Calculated properties

formula	space group	method	conduction-band density-of-states effective mass [m₀]	conduction band effective density of states N$_{c}$ at 300 K [cm^-3]	energy difference between the first and second conduction bands [eV]	hole mass [m₀]	valence band DOS mass [m₀]	300 K effective density of valence-band states N$_{V}$ [cm^-3]
LiTaCl$_{6}$	No. 162	r2SCAN+rVV10	6.8	4.4e+20	0.13	2.8	4.3	2.2e+20